Calculated properties

HSE06 with independent particles, at long wavelengths predicts that Ca3MnO4 (space group C2/m) has a long-wavelength birefringence in the independent-particle approximation with HSE06 bands of 0.007 and a HSE06 independent-particle refractive index in the long-wavelength limit of 1.84.